Calculated properties

r2SCAN+rVV10 run on NaHgInCl₆ [P3̄1c, No. 163] finished: mean Bader charge (Na) = 0.89 e, mean Bader charge (Hg) = 0.98 e, mean Bader charge (In) = 1.76 e, mean Bader charge (Cl) = -0.60 e
r2SCAN+rVV10 run on MnSn₂S₃ [Pnma, No. 62] finished: mean Bader charge (Mn) = 1.18 e, mean Bader charge (Sn) = 1.06 e, mean Bader charge (S) = -1.10 e
r2SCAN meta-GGA run on FeRhPt [Cmcm] finished: mean Bader charge (Fe) = 0.79 e, mean Bader charge (Rh) = -0.32 e, mean Bader charge (Pt) = -0.47 e
r2SCAN meta-GGA run on TiIr6Al5 [Immm] finished: mean Bader charge (Ti) = 1.61 e, mean Bader charge (Ir) = -2.14 e, mean Bader charge (Al) = 2.25 e
r2SCAN meta-GGA run on Ta4MnPt5 [P4/mmm] finished: mean Bader charge (Ta) = 1.19 e, mean Bader charge (Mn) = 0.89 e, mean Bader charge (Pt) = -1.13 e
r2SCAN meta-GGA run on Li₄CuZnGa₂ [P4̄m2, No. 115] finished: mean Bader charge (Li) = 0.84 e, mean Bader charge (Cu) = -0.86 e, mean Bader charge (Zn) = -0.72 e, mean Bader charge (Ga) = -0.89 e
r2SCAN+rVV10 run on Ba₁₂RhPt₅ [C2/m, No. 12] finished: mean Bader charge (Ba) = 0.87 e, mean Bader charge (Rh) = -1.78 e, mean Bader charge (Pt) = -1.73 e
r2SCAN meta-GGA run on La₂Rh₂H₅ [Imma, No. 74] finished: mean Bader charge (La) = 1.63 e, mean Bader charge (Rh) = -0.66 e, mean Bader charge (H) = -0.39 e
r2SCAN meta-GGA run on ordered Hf₀.₅Zr₂.₅Zn₂ [P4/mmm, No. 123] finished: mean Bader charge (Hf) = 0.02 e, mean Bader charge (Zr) = 0.88 e, mean Bader charge (Zn) = -1.11 e
r2SCAN+rVV10 run on PbZnIn₂Br₆ [R3̄, No. 148] finished: mean Bader charge (Pb) = 1.21 e, mean Bader charge (Zn) = 1.10 e, mean Bader charge (In) = 0.75 e, mean Bader charge (Br) = -0.64 e
r2SCAN meta-GGA run on Ta₂Fe₃Ge [P6₃/mmc, No. 194] finished: mean Bader charge (Ta) = 0.87 e, mean Bader charge (Fe) = -0.31 e, mean Bader charge (Ge) = -0.80 e
r2SCAN+rVV10 run on Cs₂ThBr₂Cl₄ [C2/m, No. 12] finished: mean Bader charge (Cs) = 0.88 e, mean Bader charge (Th) = 2.55 e, mean Bader charge (Br) = -0.69 e, mean Bader charge (Cl) = -0.73 e
r2SCAN meta-GGA run on TiSnO₄ [Cm, No. 8] finished: mean Bader charge (Ti) = 2.38 e, mean Bader charge (Sn) = 2.62 e, mean Bader charge (O) = -1.25 e
r2SCAN meta-GGA run on KCd2Zn2P3 [R-3m] finished: mean Bader charge (K) = 0.79 e, mean Bader charge (Cd) = 0.57 e, mean Bader charge (Zn) = 0.65 e, mean Bader charge (P) = -1.08 e
r2SCAN meta-GGA run on D019 La₃Al finished: mean Bader charge (La) = 0.52 e, mean Bader charge (Al) = -1.56 e
r2SCAN meta-GGA run on Li₃Y(BO₃)₂ [P2₁/c, No. 14] finished: mean Bader charge (Li) = 0.90 e, mean Bader charge (Y) = 2.28 e, mean Bader charge (B) = 2.41 e, mean Bader charge (O) = -1.63 e
r2SCAN meta-GGA run on Sr4Ir6O19 [I23] finished: mean Bader charge (Sr) = 1.67 e, mean Bader charge (Ir) = 2.07 e, mean Bader charge (O) = -1.01 e
r2SCAN meta-GGA run on Pa₃B₂C₄ [Immm, No. 71] finished: mean Bader charge (Pa) = 2.10 e, mean Bader charge (B) = 0.93 e, mean Bader charge (C) = -2.04 e
r2SCAN+U run on Fr₂RbFeF₆ [Fm3̄m, No. 225] finished: mean Bader charge (Fr) = 0.94 e, mean Bader charge (Rb) = 0.90 e, mean Bader charge (Fe) = 2.13 e, mean Bader charge (F) = -0.82 e
r2SCAN meta-GGA run on Ti₃NiZn₂ [P4mm, No. 99] finished: mean Bader charge (Ti) = 0.92 e, mean Bader charge (Ni) = -0.92 e, mean Bader charge (Zn) = -0.82 e
r2SCAN+U run on NaCeP₂O₇ [Pnma, No. 62] finished: mean Bader charge (Na) = 0.91 e, mean Bader charge (Ce) = 2.33 e, mean Bader charge (P) = 3.87 e, mean Bader charge (O) = -1.57 e
r2SCAN meta-GGA run on ordered Sr₀.₅Ca₀.₅Si₂ [I4̄m2, No. 119] finished: mean Bader charge (Sr) = 1.32 e, mean Bader charge (Ca) = 1.38 e, mean Bader charge (Si) = -0.68 e
r2SCAN+rVV10 run on ordered TlI₀.₅Br₁.₅ [Ibam, No. 72] finished: mean Bader charge (Tl) = 0.69 e, mean Bader charge (I) = 0.15 e, mean Bader charge (Br) = -0.51 e
r2SCAN meta-GGA run on FeCrGeSe₄ [P4₁22, No. 91] finished: mean Bader charge (Fe) = 0.94 e, mean Bader charge (Cr) = 1.26 e, mean Bader charge (Ge) = 0.90 e, mean Bader charge (Se) = -0.77 e
r2SCAN meta-GGA run on HfWCr [Imma] finished: mean Bader charge (Hf) = 1.40 e, mean Bader charge (W) = -1.21 e, mean Bader charge (Cr) = -0.20 e
r2SCAN meta-GGA run on Mg₄CuZn [I422, No. 97] finished: mean Bader charge (Mg) = 1.21 e, mean Bader charge (Cu) = -2.47 e, mean Bader charge (Zn) = -2.38 e
r2SCAN meta-GGA run on ZrFeZn [Imma, No. 74] finished: mean Bader charge (Zr) = 1.23 e, mean Bader charge (Fe) = -0.59 e, mean Bader charge (Zn) = -0.64 e
r2SCAN meta-GGA run on La₃Al₂Si₃ [Cmcm, No. 63] finished: mean Bader charge (La) = 1.31 e, mean Bader charge (Al) = 0.83 e, mean Bader charge (Si) = -1.86 e
r2SCAN meta-GGA run on La₂Rh₃PdGe₄ [P4̄m2, No. 115] finished: mean Bader charge (La) = 1.60 e, mean Bader charge (Rh) = -0.85 e, mean Bader charge (Pd) = -0.57 e, mean Bader charge (Ge) = -0.02 e
r2SCAN+rVV10 run on Ca2Ag2USe6 [C2/m] finished: mean Bader charge (Ag) = 0.36 e, mean Bader charge (Ca) = 1.49 e, mean Bader charge (U) = 1.99 e, mean Bader charge (Se) = -0.95 e
r2SCAN meta-GGA run on MoMnSb [F4̄3m, No. 216] finished: mean Bader charge (Mo) = 0.48 e, mean Bader charge (Mn) = -0.19 e, mean Bader charge (Sb) = -0.29 e
r2SCAN meta-GGA run on ScPdAgGa [F-43m] finished: mean Bader charge (Sc) = 1.61 e, mean Bader charge (Pd) = -1.03 e, mean Bader charge (Ag) = -0.60 e, mean Bader charge (Ga) = 0.03 e